Calculated properties

Task: estimate the r2SCAN result for a random alloy of Fe0.25Y0.75Pd3 (Pm-3m).
Answer: mean sizes of spin moments in atomic spheres (Fe) 3.65 μB and mean sizes of spin moments in atomic spheres (Pd) 0.07 μB

Task: estimate the r2SCAN result for a disordered solid solution of Co0.5Ga1.5O3 (C2/m, #12).
Answer: mean sizes of spin moments in atomic spheres (Co) 1.40 μB and mean sizes of spin moments in atomic spheres (O) 0.07 μB

Q: What does r2SCAN+rVV10 give for a random alloy of Hf0.619W0.381Se2 (P-3m1)?
A: The mean sizes of spin moments in atomic spheres (W) is 0.36 μB.

Q: What does r2SCAN+rVV10 give for a disordered solid solution of Fe0.125Pb0.875S (Fm-3m, #225)?
A: The mean sizes of spin moments in atomic spheres (Fe) is 3.35 μB.